DFT results

ordered PdSn₀.₅Si₀.₅ (Pmn2₁) by r2SCAN meta-GGA → energy above hull (E_hull) 25 meV/atom, atomization energy per atom 4.52 eV atom⁻¹, D(E_F) 0.26 per eV per atom, band-structure Sommerfeld coefficient γ_band 1.20 mJ/(mol K²), D_calc 8.76 g/cm^3, formation energy per atom including spin-orbit coupling -0.483 eV atom⁻¹
YMnGa (Pnma) by r2SCAN meta-GGA → energy above hull (E_hull) 8 meV/atom, atomization energy per atom 3.91 eV atom⁻¹, D(E_F) 0.31 per eV per atom, band-structure Sommerfeld coefficient γ_band 2.19 mJ/(mol K²), D_calc 5.76 g/cm^3
SnCo₃Sc₂ (P6₃/mmc) by r2SCAN meta-GGA → energy above hull (E_hull) 41 meV/atom, atomization energy per atom 4.59 eV atom⁻¹, D(E_F) 0.54 per eV per atom, band-structure Sommerfeld coefficient γ_band 7.62 mJ/(mol K²), D_calc 6.72 g/cm^3, formation energy per atom including spin-orbit coupling -0.340 eV atom⁻¹
BaAg6Zn2 (P4/mmm) by r2SCAN meta-GGA → energy above hull (E_hull) 60 meV/atom, atomization energy per atom 2.56 eV atom⁻¹, D(E_F) 0.41 per eV per atom, band-structure Sommerfeld coefficient γ_band 8.64 mJ/(mol K²), D_calc 8.16 g/cm^3
Zn₃Au₄Nb (P4/mmm) by r2SCAN meta-GGA → energy above hull (E_hull) 11 meV/atom, atomization energy per atom 3.28 eV atom⁻¹, D(E_F) 0.37 per eV per atom, band-structure Sommerfeld coefficient γ_band 6.88 mJ/(mol K²), D_calc 13.9 g/cm^3, formation energy per atom including spin-orbit coupling -0.224 eV atom⁻¹
NpULiSe₄ (Imma) by r²SCAN+rVV10 → energy above hull (E_hull) 38 meV/atom, atomization energy per atom 4.93 eV atom⁻¹, D(E_F) 0.18 per eV per atom, band-structure Sommerfeld coefficient γ_band 2.94 mJ/(mol K²), D_calc 6.49 g/cm^3
Al₂IrV (P4/mmm) by r2SCAN meta-GGA → energy above hull (E_hull) 119 meV/atom, atomization energy per atom 5.38 eV atom⁻¹, D(E_F) 0.62 per eV per atom, band-structure Sommerfeld coefficient γ_band 5.88 mJ/(mol K²), D_calc 8.72 g/cm^3, formation energy per atom including spin-orbit coupling -0.621 eV atom⁻¹
Al₁₆Fe₃Zr₄ (P4/mmm) by r2SCAN meta-GGA → energy above hull (E_hull) 79 meV/atom, atomization energy per atom 4.48 eV atom⁻¹, D(E_F) 0.36 per eV per atom, band-structure Sommerfeld coefficient γ_band 19.3 mJ/(mol K²), D_calc 4.28 g/cm^3